Simulation summary

When In2CuNb [P4/mmm] is calculated with r2SCAN, the mean Nb Bader volume is 17.1 Å^3, the mean Cu Bader volume is 15.7 Å^3 and the mean In Bader volume is 19.6 Å^3.
When mercury tetraborate [Pmn21] (at 300 K) is calculated with r2SCAN, the frequency at 50% cumulative lattice thermal conductivity is 264 cm⁻¹ and the frequency at 90% cumulative lattice thermal conductivity is 567 cm⁻¹.
When Ni4FeOs [Pmmm] is calculated with PBEsol, the E_form is 0.0 eV atom⁻¹.
We ran HSE06 on scandium arsenate [Cmcm] and found that its calculated E_gap is 5.0 eV.
When Co6Mn5Fe [C2/m] is calculated with PBEsol (remark: doubtful), the E_form is 0.0 eV atom⁻¹.
We ran r2SCAN on Al3Zn5La2 [P-4m2] and found that its electronic density of states at the Fermi level N(EF) is 0.40 per eV per atom.
We ran r2SCAN on ZrPt3/AlGaN2(10-10) and found that its interfacial energy σ is 1.55 J/m².
We ran r²SCAN with HSE06 band edges on a Sb antisite on the P site in ordered GaSb0.5P0.5 [I-42d] (in the growth that favours it most) and found that its midgap formation energy is 0.21 eV.
We ran r2SCAN on Al2Au2La [I4/mmm] and found that its ħω_p (intraband, unscreened) is 5.27 eV, its lowest principal unscreened plasma frequency is 4.32 eV, its lowest plasmon energy is 13.15 eV, its LSPR quality factor −ε′/ε″ (λ = 633 nm) is 0.21, its solar absorptivity of the opaque material is 38 % and its T_lum (film thickness 10 nm) is 26 %.
When BaRhSi2 [Cmcm] is calculated with r2SCAN, the mean Ba Bader volume is 26.8 Å^3, the mean Rh Bader volume is 21.4 Å^3 and the mean Si Bader volume is 19.2 Å^3.
We ran r²SCAN+rVV10 on ordered PdTe1.5S0.5 [P63/mmc] and found that its E_form is -0.3 eV atom⁻¹.
When a neutral Ge vacancy (site 1 of 2) in MgZnGe3O8 [Cm] (26-atom cell) is calculated with PBEsol, the total spin magnetic moment of the cell is 4 μB and the highest spin magnetic moment among all atomic sites is 0.444 μB.